Calculations on monoclinic C<sub>12</sub>H<sub>17</sub>NO<sub>6</sub> [P2<sub>1</sub>, no. 4] with r²SCAN+rVV10 yield an E<sub>hull</sub> of 148 meV/atom, a cohesive energy (E<sub>coh</sub>) of 4.73 eV atom⁻¹ and a crystal density of 1.50 g/cc.

With r²SCAN+rVV10, we obtain for orthorhombic BaYAuSe<sub>2</sub>S [Cmcm, no. 63] an E<sub>hull</sub> of 28 meV/atom, a cohesive energy (E<sub>coh</sub>) of 4.94 eV atom⁻¹, a crystal density of 6.71 g/cc and an E<sub>form</sub> (SOC) of -1.793 eV atom⁻¹.